Simulation summary

crystal	symmetry	theory	result	measured
MnAlSi	I4mm	r²SCAN+rVV10	density 5.15 g/cc; E_hull (compound itself excluded from the hull) 30 meV/atom; E_coh per atom 4.32 eV/atom	-
ZrSe2 (zirconium diselenide)	Fd-3m, No. 227	r2SCAN	density 5.175 g/cc; avg. NN distance rNN 2.700 Å; lattice parameter a 10.86 Å; mean interatomic distance between selenium and its 3 nearest neighbouring atoms 2.700 Å	ZrSe2 (P-3m1): density = 5.47 g/cm³